First-principles data

compound & space group & theory & result \\
\hline
orthorhombic inverse perovskite Ca$_3$GeO & Pnma & DFT-r2SCAN & electron Fröhlich parameter α$_e$ 0.368; electron polaron binding energy 11 meV; Fröhlich coupling constant α for holes 0.374; hole-polaron binding energy E$_b$ 11 meV \\
Sr$_6$CdHf(BO$_3$)$_6$ & R$\bar{3}$ & DFT-r2SCAN & electron Fröhlich parameter α$_e$ 3.23; electron polaron binding energy 177 meV; e⁻ polaron eff. mass 1.3 mₑ; Fröhlich coupling constant α for holes 8.63; average LO phonon energy 52 meV \\
CdIn4I6 & P4/mnc & r²SCAN+rVV10 and r²SCAN & electron Fröhlich parameter α$_e$ 2.03; electron polaron binding energy 26 meV; e⁻ polaron eff. mass 0.45 mₑ; Fröhlich coupling constant α for holes 3.15; hole-polaron binding energy E$_b$ 40 meV; average LO phonon energy 12 meV \\
Na2CdSnS4 & I-4 & r²SCAN+rVV10 and r²SCAN & electron Fröhlich parameter α$_e$ 1.21; electron polaron binding energy 40 meV; e⁻ polaron eff. mass 0.40 mₑ; Fröhlich coupling constant α for holes 1.94; hole-polaron binding energy E$_b$ 66 meV; hole polaron effective mass 1.2 mₑ \\